Task: estimate the r2SCAN result for P substituting for Sb (site 1 of 3) in Ca2TiPd3Sb4 [C222] (1 in 12) (remark: doubtful: it includes the strain energy of another functional's geometry).
Answer: substitution energy E_sub 0.1 eV

Q: What does PBEsol give for a N dopant on a C site (N_C) (next to 6 Zr) in HfZr3Al2C2 [P3m1] (1 out of 8)?
A: The substitution energy E_sub is -2.2 eV.

Q: What does PBEsol give for a Nb dopant on a Zr site (Nb_Zr) in Ba2ZrRhO6 [Fm-3m] (1 out of 4) (remark: doubtful)?
A: The substitution energy E_sub is 0.8 eV.

Task: estimate the r2SCAN+rVV10 result for a Co dopant on a Fe site (Co_Fe) in FeF3 [I41/amd] (1 out of 8).
Answer: substitution energy E_sub 1.8 eV

Q: What does r2SCAN give for a Ta dopant on a Ti site (Ta_Ti) in orthorhombic perovskite CaTiO3 (1 out of 8)?
A: The substitution energy E_sub is 0.8 eV.

Task: estimate the BLYP result for Si substituting for Pd in delta-Pd2Al3 [P-3m1] (1 in 18) (remark: doubtful: it includes the strain energy of another functional's geometry).
Answer: substitution energy E_sub 2.8 eV

Q: What does HSE06 give for a Be dopant on a Cu site (Be_Cu) in stannite Cu2CdSnSe4 (1 out of 10)?
A: The substitution energy E_sub is 0.3 eV.

Q: What does SevenNet-0 (machine-learned potential) give for a Ga dopant on an In site (Ga_In) in 3R-CuInO2 (1 out of 7)?
A: The substitution energy E_sub is -0.5 eV.

Task: estimate the r2SCAN result for an Al dopant on a Be site (Al_Be) in K2SrBe2F8 [R-3m] (1 out of 8).
Answer: substitution energy E_sub 3.6 eV

Q: What does HSE06+D3(BJ) give for a Co dopant on a Ga site (Co_Ga) in GaS [R-3m] (1 out of 14)?
A: The substitution energy E_sub is 0.9 eV.

Q: What does PBEsol give for a Ca dopant on a K site (Ca_K) in KNbO3 [Amm2] (1 out of 6)?
A: The substitution energy E_sub is -2.0 eV.

Q: What does PET-OMat-S (machine-learned potential) give for an Ag dopant on a Cu site (Ag_Cu) in Pt3CuAl2 [P4/mmm] (1 out of 4)?
A: The substitution energy E_sub is 0.3 eV.

Task: estimate the WC result for a Pb dopant on a Ge site (Pb_Ge) (site 1 of 5) in Ti4GaGe7 [C2] (1 out of 28) (remark: doubtful: it includes the strain energy of another functional's geometry).
Answer: substitution energy E_sub 1.7 eV

Task: estimate the HSE06 result for a Ga dopant on a Zn site (Ga_Zn) (14-fold site) in Y4FeZn3 [P4/mmm] (1 out of 12) (remark: doubtful: the cell isn't fully relaxed).
Answer: substitution energy E_sub -0.8 eV

Q: What does MACE-MPA-0 (machine-learned potential) give for a Sn dopant on an Al site (Sn_Al) in In5AlP4As2 [Pm] (1 out of 4)?
A: The substitution energy E_sub is 1.2 eV.

Q: What does PBEsol give for Ta substituting for Pt in VPt3 [Pm-3m] (1 in 24)?
A: The substitution energy E_sub is -0.3 eV.